| Formula | Space group | Method | Formation energy per atom [eV per atom] |
|---|---|---|---|
| RhRb$_{4}$SbBr$_{12}$ | P4/mmm | r2SCAN+rVV10 | -1.23 |